Simulation summary

DFT (LDA) predicts that ZrSnS4 in P2/m has a cell volume (Z = 1) of 127.5 Å³. r2SCAN+rVV10 gives Tl2SnSb2S6 in P-3 a cell volume (11 atoms) of 294.7 Å³ and a volume per atom of 26.79 Å³. DFT-PBEsol gives SnGeSSe in R3m a cell volume (hexagonal axes) of 273.4 Å³ and a number of atoms in the cell of 12. DFT-PBEsol gives InBi in P4/nmm a cell volume (Z = 2) of 117.1 Å³ and a volume per atom of 29.29 Å³. DFT (r2SCAN) gives LaRh2As2 in P4/nmm a cell volume of 186.4 Å³, a number of atoms in the cell of 10 and a volume per atom of 18.64 Å³. hybrid DFT (HSE06) predicts that SrMgPF in P4/nmm has a cell volume (Z = 2) of 159.0 Å³. r2SCAN+rVV10 predicts that CoNi3Si8 in R-3m has a cell volume (hexagonal axes, Z = 3) of 457.4 Å³. DFT (r2SCAN) gives TiV2Ga3 in Cmmm a cell volume of 176.0 Å³ and a number of atoms in the cell of 12. AM05 predicts that Ga2AlP2As in P3m1 has a cell volume (Z = 1) of 128.6 Å³. r2SCAN+U predicts that Na2CoMn3O8 in C2/m has a cell volume of 320.3 Å³ and a number of atoms in the cell of 28. DFT-PBEsol predicts that Mg2AuAlTe4 in I-42m has a cell volume (Z = 2) of 500.9 Å³. PBE+U+D3(BJ) predicts that Cu2InAlO4 in P-3m1 has a cell volume (8 atoms) of 96.08 Å³. r2SCAN+SOC gives AlInPBi in Pmm2 a cell volume of 113.9 Å³, a number of formula units Z of 1 and a volume per atom of 28.49 Å³. DFT (r2SCAN) predicts that Rh4BiSb12 in Im-3 has a cell volume (34 atoms) of 824.8 Å³ and a volume per atom of 24.26 Å³. DFT (r2SCAN) predicts that TaNbMo2 in P4/mmm has a cell volume of 66.56 Å³ and a number of atoms in the cell of 4. DFT (r2SCAN) gives MnCoGe in P6_3mc a cell volume (6 atoms) of 76.92 Å³. DFT-PBEsol gives Rb2SmScTe4 in R-3m a cell volume (hexagonal axes, 24 atoms) of 842.4 Å³. SevenNet-0 (machine-learned potential) gives Ti3Al in P6_3/mmc a cell volume (Z = 2) of 132.9 Å³. PET-OMAD-S (machine-learned potential) predicts that Sc2Ir6B in Fm-3m has a cell volume (36 atoms) of 506.4 Å³ and a volume per atom of 14.07 Å³. DFT (r2SCAN) gives Mg2AlNbO6 in R3 a cell volume (hexagonal axes, 30 atoms) of 301.7 Å³. SevenNet-l3i5+D3(BJ) (machine-learned potential) gives BiSb3Te6 in R3m a cell volume (hexagonal axes, 30 atoms) of 957.7 Å³. DFT-PBEsol predicts that avogadrite (KBF4) in Pnma has a cell volume (24 atoms) of 331.9 Å³. rSCAN predicts that VRhGe in F-43m has a cell volume of 191.2 Å³ and a number of formula units Z of 4. r2SCAN+rVV10 gives Rb2CuTaTe4 in Fddd a cell volume (Z = 8) of 2309 Å³ and a volume per atom of 36.08 Å³. rev-vdW-DF2 predicts that K2Sn2Se3 in P213 has a cell volume of 864.9 Å³, a number of formula units Z of 4 and a volume per atom of 30.89 Å³. Stillinger-Weber (force field) predicts that Cd5S3Te2 in C2 has a cell volume of 563.7 Å³ and a number of atoms in the cell of 20. DFT (r2SCAN) predicts that AgBSe2 in I-42d has a cell volume of 305.9 Å³ and a number of atoms in the cell of 16. DFT (LDA) gives AlNbN2 in R-3m a cell volume (hexagonal axes) of 110.9 Å³ and a number of atoms in the cell of 12. PET-MAD-S 1.6+D3(BJ) (machine-learned potential) gives ZrTi3S8 in R-3m a cell volume (hexagonal axes) of 736.8 Å³, a number of formula units Z of 3 and a volume per atom of 20.47 Å³. r2SCAN+rVV10 gives Tl3TeS3 in C2/m a cell volume (28 atoms) of 828.0 Å³ and a volume per atom of 29.57 Å³. SG4 predicts that MgZnSn2P3Sb in P1 has a cell volume of 202.5 Å³ and a number of formula units Z of 1. DFT (LDA) gives WMoPt2 in P4/mmm a cell volume of 58.76 Å³, a number of formula units Z of 1 and a volume per atom of 14.69 Å³.